With G0W0 from r2SCAN, with spin-orbit coupling where it matters, averaged at 300 K, over all directions, we obtain for LiScO2 [I41/amd] a mean hole mass by G0W0 of 1.68 mₑ.